First-principles data

crystal & space group & method & result \\
\hline
NiCoIrSi$_{6}$ & Imm2 & DFT-PBE & volume of the conventional unit cell (18 atoms) 250.3 Å³ \\
SnSi$_{3}$Se$_{8}$ & Pmmm & MACE-MPA-0 (machine-learned potential) & volume of the conventional unit cell (12 atoms) 289.5 Å³ \\